DFT results

When CuPd$_3$Cr in C2/c, No. 15 is calculated with r²SCAN, the states at the Fermi level is 0.73 per eV per atom.
When GaNb$_4$C$_2$ in Cmcm, No. 63 is calculated with r²SCAN, the elastic constant (C44) is 94.7 GPa, the elastic constant (C55) is 148 GPa and the elastic constant (C66) is 177 GPa.
We ran r2SCAN+U+rVV10 shifted to the HSE06 gap on Ni$_2$HgBr$_6$ in P$\bar{3}$1m, No. 162 and found that its refractive index at long wavelengths is 2.13, its electronic permittivity is 4.53, its refractive index at 589 nm is 2.22, its birefringence at long wavelengths is 0.084, its birefringence at 589 nm is 0.099 and its Abbe number is 16.
When CrCoCs$_2$Se$_4$ in Fddd, No. 70 is calculated with r2SCAN+rVV10, the volume is 31.9 Å³/atom.